crystal	symmetry	method	result
B5AlN4P2	Cm	PET-OMat-S (machine-learned potential)	cell volume (24 atoms) 258.0 Å³
AlPt	P4/mmm	PET-OMat-S (machine-learned potential)	volume of the conventional unit cell 29.52 Å³; number of atoms in the cell 2